- In2GaI3 in Immm: r2SCAN+rVV10 I 5p electron count per atom (filled states) 5.2, iodine 5p band centre (filled states only, valence band top at zero) -3.00 eV
- Ba2ZnSn3 in No. 69: r2SCAN meta-GGA Ba 5p electron count per atom (filled states) 6.0, centroid of the occupied Ba 5p PDOS (EF = 0) -14.09 eV, Zn 3d electron count per atom (filled states) 10, centroid of the occupied Zn 3d PDOS (EF = 0) -7.85 eV, Sn 5s electron count per atom (filled states) 1.6, centroid of the occupied Sn 5s PDOS (EF = 0) -7.69 eV